Calculated properties

According to r²SCAN, Sr8In3 [P-1] has a unit cell volume (Z = 2) of 899.6 Å³. At the PBEsol level, NiPd$_{2}$Te$_{2}$ [Ibam] shows a unit cell volume of 359.2 Å³ and a number of atoms in the cell of 20. According to PET-OMat-S (machine-learned potential), GeSb2Se4 [I-4m2] has a unit cell volume (14 atoms) of 375.2 Å³ and a volume per atom of 26.80 Å³. According to r2SCANh, LuCuO$_{2}$ [P6$_{3}$/mmc] has a unit cell volume (8 atoms) of 115.7 Å³ and a volume per atom of 14.46 Å³.